1. LaYbS₃ (Cmcm): r2SCAN shear modulus 32.3 GPa, Young's modulus 84.5 GPa, Poisson ratio 0.31, density 5.66 g/cm³, hydrostatic bulk modulus 72.3 GPa, universal anisotropy index 0.53 [expt.: LaYbS3 (α, YScS3 type, Pna21): density 5.57 g/cm³ (single crystal, X-ray)]
2. CaZr2Mo (P4/mmm): WC (remark: doubtful: it includes the strain energy of another functional's geometry) formation energy 0.1 eV/atom
3. EuIn₁₆HfAs₆Se₃₆ (P1): HSE06 calculated band gap 0.8 eV
4. BaH₂TeO₂F₄ (Pmn2₁), hole carriers: r2SCAN with spin–orbit coupling (remark: The holes are so heavy that they may hop rather than move in bands, which the calculation assumes) Seebeck coefficient at 900 K (doping 1e+18 per cm³) 865 μV/K, Seebeck coefficient at 900 K (doping 1e+19 per cm³) 666 μV/K, Seebeck coefficient at 900 K (doping 1e+20 per cm³) 468 μV/K, Seebeck coefficient at 900 K (doping 1e+21 per cm³) 266 μV/K
5. rock salt HgSe (110) surface (Fm3̄m), terminated by a half-occupied layer of HgSe over HgSe: r2SCAN tensile surface stress averaged over directions 0.2 N/m
6. Ba₂MgSeO₆ (110) surface (Fm3̄m), film 5.6 angstroms in thickness: r2SCAN+D4 surface electron affinity 3.6 eV
7. LaCu₂Zn₄ (I4/mmm): PBEsol bulk modulus 96 GPa
8. Sr3Ag9Zn2 (Immm): r2SCAN mean Bader basin volume (Sr) 19.7 Å³, mean Bader basin volume (Ag) 24.1 Å³, mean Bader basin volume (Zn) 18.3 Å³
9. Cd₃ZnS₃Te (Pm), (010) in-plane biaxial strain of +1%, no out-of-plane cell relaxation: MACE-MPA-0+D3(BJ) (machine-learned potential) lowest optical phonon at the zone centre (negative if imaginary) 38.75 cm⁻¹
10. GeTa(PO₄)₃ (R3c): r2SCAN hole mass (in the ab plane) 2.6 m_e, hole mass (along c) 5.7 m_e
11. K₂ZnGe₂O₆ (C222₁), hole carriers: HSE06 with spin–orbit coupling Seebeck coefficient at 900 K (doping 1e+18 per cm³) 804 μV/K, Seebeck coefficient at 900 K (doping 1e+19 per cm³) 606 μV/K, Seebeck coefficient at 900 K (doping 1e+20 per cm³) 408 μV/K, Seebeck coefficient at 900 K (doping 1e+21 per cm³) 216 μV/K
12. Ni4Rh4Pt (I4/mmm): r2SCAN magnetic moment 0.9 μB/atom
13. MgNi₂₈In₈Ga₃N₈ (Pm): revTPSS formation energy -0.1 eV/atom
14. MgHg2S3 (Cmc21), Fe on Mg's site, in the growth that favours it most: r2SCAN+rVV10 with HSE06 band edges (remark: further charges may be stable) formation energy with Fermi level at valence band top (charge +3) -0.23 eV, formation energy with Fermi level at valence band top (charge +2) -0.33 eV, formation energy with Fermi level at valence band top (charge +1) -1.02 eV, formation energy with Fermi level at valence band top (charge 0) 0.24 eV, formation energy with Fermi level at valence band top (charge -1) 2.49 eV
15. beta-Al₂Te₃, Te self-interstitial: the study of a defect in DD-RSH-CAM (with r2SCAN+rVV10's lattice and size correction) defect's donor level by DD-RSH-CAM, below the conduction-band bottom 2.28 eV, defect's acceptor level by DD-RSH-CAM, above the valence-band top 2.10 eV, defect's deepest level by DD-RSH-CAM, from the nearer band edge 0.76 eV
16. Sr₅Si₃ (I4/mcm), free carriers (electrons): r2SCAN with spin–orbit coupling (remark: The undoped crystal's own electrons and holes change the coefficient by 10 μV/K or more up to 10²¹ per cm³ at 300 K, up to 10²¹ at 600 K and up to 10²¹ at 900 K, and the second set's often at heavier doping and lower temperature too. Those values, of which some even have their sign reversed, hang on the overlap, and on giving electrons and holes the same relaxation time. r2SCAN can close a real gap. HSE06 gives these bands no gap) Seebeck coefficient at 300 K (doping 1e+18 per cm³) 11 μV/K, Seebeck coefficient at 300 K (doping 1e+19 per cm³) 11 μV/K, Seebeck coefficient at 300 K (doping 1e+20 per cm³) 11 μV/K, Seebeck coefficient at 300 K (doping 1e+21 per cm³) -13 μV/K